DFT results

Compound  Symmetry  Theory  Remark  Result
ScTaC  P-3m1  r²SCAN+rVV10  -  unit cell volume 91.68 Å³; number of formula units Z 2
WMo5  P-3m1  OFR2  -  unit cell volume (Z = 1) 93.03 Å³
Ca2BN2I  R-3m, No. 166  GGA-PBEsol  -  cell volume V (hexagonal axes, 18 atoms) 352.2 Å³; volume per atom 19.57 Å³
CsAgLi2Sn2S4  Cm, No. 8  HSE  -  unit-cell volume 610.1 Å³; number of formula units Z 2
Y3Cu2  Cmmm, No. 65  GGA-PBEsol  -  unit cell volume (Z = 2) 231.1 Å³
ScRhCuSi2  I-4m2  BEEF-vdW  -  cell volume V (Z = 2) 152.6 Å³; volume per atom 15.26 Å³
C4H10F4GeS2  P2_1/c, No. 14  HSE06+D3(BJ)  -  unit-cell volume (Z = 4) 854.2 Å³
Ag2CuSn  P4/mmm, No. 123  DFT-LDA  -  cell volume V (Z = 1) 64.86 Å³; volume per atom 16.21 Å³
CuInSi2P4  I-42m, No. 121  HSE06+D3  -  volume of the unit cell 302.1 Å³; number of formula units Z 2
Mo6IrSi  Pm-3, No. 200  GGA-PBEsol  -  conventional cell volume (8 atoms) 118.0 Å³
MoNiPt  Imm2, No. 44  r²SCAN  -  cell volume (6 atoms) 82.02 Å³
CaUSi4  Cm, No. 8  GGA-PBEsol  not the ground state  unit-cell volume 881.2 Å³; number of formula units Z 8; volume per atom 18.36 Å³